* Mn3Ru4Ga in Pmmm: r²SCAN ε2^inter(3 eV) 24, ε2^inter(5 eV) 9.1
* β-molybdenum monoboride in Cmcm: vdW-DF3-opt2 minimum optical phonon frequency ω_min at the Γ point (imaginary modes negative) 197.9 1/cm
* Pt9Co2Cr in P4/mmm: r²SCAN EFG asymmetry (Co) 0.00
* V2ScAgO7 in C2, electrons in the conduction band: r²SCAN + SOC (PF/τ)_max (300 K) 13 ×10¹⁰ W/(m K² s), (PF/τ)_max (600 K) 23 ×10¹⁰ W/(m K² s), (PF/τ)_max (900 K) 24 ×10¹⁰ W/(m K² s)
* Ga4Ir2Sc in R-3m: HSE12s density of states N(E) averaged over approximately EF ± 0.2 eV 0.355 states/eV per atom
* C12H21ClO3Sn2 in P-1: r²SCAN+rVV10 electron m* at 8° relative to [11−1] 0.49 m_0, electron m* at 14° relative to [111] 0.85 m_0, electron m* at 19° relative to [1−10] 0.90 m_0
* C20H13BrO2S in P-1: r²SCAN+rVV10 energy above the ground-state hull 247 meV atom⁻¹, atomization energy per atom 5.29 eV atom⁻¹, volumetric mass density 1.71 g/cc
* AuAgBaGeSe4 in C2, hole transport: r²SCAN + SOC (remark: The undoped crystal's own electrons and holes change the coefficient by 10 μV/K or more up to 10¹⁸ per cm³ at 600 K and up to 10¹⁹ at 900 K, and the second set's often at heavier doping and lower temperature too. Those values hang on the gap, and on giving electrons and holes the same relaxation time. r2SCAN usually makes a gap too narrow. HSE06 gives these bands a gap of 0.81 eV) 600 K Seebeck coefficient when doped to 1e+18 carriers per cubic centimeter 292 μV K⁻¹, 600 K Seebeck coefficient when doped to 1e+19 carriers per cubic centimeter 281 μV K⁻¹, 600 K Seebeck coefficient when doped to 1e+20 carriers per cubic centimeter 112 μV K⁻¹
* potassium pentaselenide in C2/m: PBEsol bulk modulus K 22 GPa
* chromium(II) phosphide in P4/mbm: PBEsol E_form -0.3 eV atom⁻¹
* P-4m2 HgCdTe2(100) [zincblende (110)]/R-3c Al2O3(01-12) junction: r²SCAN+rVV10 with HSE06 band edges band offset VBM(film) − VBM(substrate) 3.18 eV, band offset CBM(film) − CBM(substrate) -4.58 eV
* RuFeTiGe in F-43m: r²SCAN bulk/shear modulus ratio 1.83, longitudinal sound velocity 6.77 km/s, transverse acoustic velocity 3.81 km/s, average sound speed v_avg 4.23 km/s, θD 538 K, minimum lattice thermal conductivity 1.5 W/(m·K)
* Co8YLaB2 in P6/mmm: r²SCAN energy above the ground-state hull 83 meV atom⁻¹, atomization energy per atom 5.01 eV atom⁻¹, volumetric mass density 7.93 g/cc
* W2NiLa6O13Cl5 (010) in P-1: r²SCAN+rVV10 surface energy 0.8 J m⁻²
* ZnHCl in P21/c: r²SCAN+rVV10 energy above the ground-state hull 43 meV atom⁻¹, atomization energy per atom 2.45 eV atom⁻¹, volumetric mass density 3.20 g/cc
* Si(100)–RhSi interface, with Sr segregation: r²SCAN interface energy 0.93 J m⁻²
* m-zirconia, Ga–Sr complex (Ga_Zr–Sr_Zr): HSE06 net magnetic moment of the defect with charge -3 0 μB
* SnGeSi8 in R3m: r²SCAN minimum optical phonon frequency ω_min at the Γ point (imaginary modes negative) 55.08 1/cm, lattice thermal conductivity at 300 K, averaged over x, y and z 48.41 W/(m·K), phonon thermal conductivity perpendicular to the c-axis at 300 K 60.95 W/(m·K), κph ∥ c at 300 K 23.32 W/(m·K), orientation-averaged phonon thermal conductivity at 300 K for isotopically pure material 54.61 W/(m·K)
* InSc2Sb in I-4m2: r²SCAN (remark: metallic, and in good metals electrons carry most of the heat) bulk/shear modulus ratio 1.75, longitudinal sound velocity 4.69 km/s, transverse acoustic velocity 2.67 km/s, average sound speed v_avg 2.97 km/s, θD 312 K, minimum lattice thermal conductivity 0.69 W/(m·K)
* AgInSe2O8 in C2/m: r²SCAN elastic modulus c11 60.7 GPa, elastic modulus c12 33.9 GPa, elastic modulus c13 24.1 GPa, elastic modulus c22 136 GPa, elastic modulus c23 43.3 GPa, elastic modulus c33 57.5 GPa
* Bi4Te5Se (100) in C2/m, top layer BiTe2, then Bi: r²SCAN+rVV10 surface energy 0.4 J m⁻²
* C16H12N2 in P21/c: r²SCAN+rVV10 shifted to the HSE06 gap calculated excess of the optical onset over the energy gap 0.00 eV, E_onset (direct absorption, α = 10/μm) 2.96 eV, α_dir(589 nm) 0.00 per μm, maximum theoretical PV efficiency for a 0.5-micrometer-thick absorber (direct absorption only) 5.2 %
* P-43m Cu3TaTe4(110) with a Fm-3m Au(100) overlayer, coincidence cell 4: r²SCAN+rVV10 smallest cross-interface atomic separation 2.54 Å, interface dipole Δ 0.978 eV
* PaPbRbS4 in Imma: HSE06 calculated bandgap energy 2.0 eV
* AgBS2O8 in P4/ncc: r²SCAN shortest S–O distance 1.43 Å, shortest B–O distance 1.46 Å, shortest Ag–O distance 2.70 Å
* Pt2Pd3Ca8 in Cmmm: r²SCAN ωp 2.48 eV, square root of the mean-square Fermi velocity 4.21 ×10⁵ m/s, product of resistivity and mean free path 35.9 ×10⁻¹⁶ Ω m², minimum unscreened plasma frequency 2.27 eV, largest intraband plasma frequency 2.63 eV, ρ × λ (best axis) 32.8 ×10⁻¹⁶ Ω m²
* Cu3Zr in Pmmn: r²SCAN volumetric mass density 8.25 g/cc, ΔE vs. competing phases 45 meV atom⁻¹, atomization energy per atom 4.48 eV atom⁻¹, density of states at the Fermi level 0.57 per eV per atom
* SiSn in P3m1, (10-10)-plane biaxial strain: -1.2%: HSE06 density of states N(E) averaged over approximately EF ± 0.2 eV 0.117 states/eV per atom
* IST in I4/mmm: r²SCAN+rVV10 elastic modulus c11 86.2 GPa, elastic modulus c12 46.8 GPa, elastic modulus c13 28.4 GPa, elastic modulus c33 104 GPa, elastic modulus c44 20.6 GPa, elastic modulus c66 40.1 GPa
* CoBa2N2 (001) in I4/mmm, film thickness 6.3 Å: HSE06 (remark: doubtful) surface electron affinity χ 1.0 eV
* Sr3Mg4Y in P4/mmm: SevenNet-l3i5 (machine-learned potential) (remark: without LO-TO splitting) maximum zone-center phonon frequency (no LO-TO splitting) 165 1/cm
* La7SbP5 in Cmcm: r²SCAN+rVV10 interstitial electron count per f.u. 0.05